Calculated properties

r²SCAN predicts that Sc4RuCu2In (R-3m) has an avg. Bader charge (Sc) of 1.47 e, an avg. Bader charge (Ru) of -2.23 e, an avg. Bader charge (Cu) of -1.14 e and an avg. Bader charge (In) of -1.35 e.
r²SCAN gives VFeGe (Ima2) an avg. Bader charge (V) of 0.99 e, an avg. Bader charge (Fe) of -0.06 e and an avg. Bader charge (Ge) of -0.94 e.